Simulation summary

HSE06+SOC predicts that p-type transport in BiInO3 (space group Pcca) has a thermopower S with 1e+18 carriers/cm³ at 600 K of 774 μV/K, a thermopower S with 1e+19 carriers/cm³ at 600 K of 575 μV/K, a thermopower S with 1e+20 carriers/cm³ at 600 K of 378 μV/K and a thermopower S with 1e+21 carriers/cm³ at 600 K of 185 μV/K. LDA gives Mg3BN3 (space group P6_3/m) a bulk modulus of 148 GPa.